DFT results

Task: estimate the MACE-MPA-0 (machine-learned potential) result for Cd2Si2PSb3 [C2].
Answer: unit cell volume 454.5 Å³ and number of atoms in the cell 16

Q: What does r2SCAN+rVV10 give for ScGeO2(BO3) [P21/c]?
A: The cell volume is 308.2 Å³ and the number of formula units Z is 4.

Task: estimate the PBE result for A15 Nb3Al [Pm-3n].
Answer: cell volume 140.4 Å³, number of atoms in the cell 8 and volume per atom 17.55 Å³

Task: estimate the SevenNet-l3i5 (machine-learned potential) result for BaB12Si [P4/mmm].
Answer: conventional cell volume (Z = 1) 149.0 Å³ and volume per atom 10.64 Å³

Task: estimate the PBEsol result for CrSrF6 [R-3m].
Answer: volume of the unit cell (hexagonal axes) 297.4 Å³ and number of atoms in the cell 24

Task: estimate the r2SCAN+rVV10 result for Be2MgP2 [P-3m1].
Answer: volume of the conventional unit cell 71.00 Å³ and number of atoms in the cell 5

Q: What does r2SCAN+U give for CoNi16Si7O32 [Cm]?
A: The unit cell volume is 1130 Å³ and the number of atoms in the cell is 112.

Q: What does PBE+D3(BJ) give for antimony [Pm-3m]?
A: The cell volume is 28.65 Å³ and the number of atoms in the cell is 1.

Task: estimate the r²SCAN result for MnCoCuZn [F-43m].
Answer: cell volume V (16 atoms) 197.0 Å³

Task: estimate the r²SCAN result for ZrAgZn [P63/mmc].
Answer: unit-cell volume 105.7 Å³ and number of atoms in the cell 6

Task: estimate the PET-OMat-S (machine-learned potential) result for Ba4Y2ScAlSe10 [Cm].
Answer: volume of the unit cell (36 atoms) 1098 Å³ and volume per atom 30.50 Å³

Q: What does PBE give for MoW [Imma]?
A: The cell volume is 127.9 Å³ and the number of formula units Z is 4.